DFT results

crystal & symmetry & theory & result \\
\hline
hexagonal YTiC$_2$ & P6$_3$/mmc & r²SCAN & mean Bader atomic volume of yttrium 14.1 Å³; mean Bader atomic volume of titanium 9.4 Å³; mean Bader atomic volume of carbon 14.0 Å³ \\
tetragonal Pb$_4$Fe$_3$O$_8$Br & P4/mmm & r2SCAN+U & mean Bader atomic volume of lead 21.1 Å³; mean Bader atomic volume of iron 8.2 Å³; mean Bader atomic volume of oxygen 12.6 Å³; mean Bader atomic volume of bromine 32.6 Å³ \\
hexagonal YNi$_2$Al$_3$ & P6/mmm & r²SCAN & mean Bader atomic volume of yttrium 15.2 Å³; mean Bader atomic volume of nickel 23.2 Å³; mean Bader atomic volume of aluminum 10.8 Å³ \\
Na3MnCr3Se8 & R-3m & r²SCAN & mean Bader atomic volume of sodium 9.6 Å³; mean Bader atomic volume of manganese 10.6 Å³; mean Bader atomic volume of chromium 10.7 Å³; mean Bader atomic volume of selenium 31.8 Å³ \\
monoclinic AcIO$_4$ & P2$_1$/c & r²SCAN & mean Bader atomic volume of actinium 21.3 Å³; mean Bader atomic volume of iodine 15.0 Å³; mean Bader atomic volume of oxygen 14.3 Å³ \\
rock-salt EuSe & - & r2SCAN+rVV10 & mean Bader atomic volume of europium 20.5 Å³; mean Bader atomic volume of selenium 35.6 Å³ \\
L10 CuAu & P4/mmm & r²SCAN & mean Bader atomic volume of copper 11.0 Å³; mean Bader atomic volume of gold 18.1 Å³ \\
monoclinic NiGe & C2/m & r²SCAN & mean Bader atomic volume of nickel 11.5 Å³; mean Bader atomic volume of germanium 15.1 Å³ \\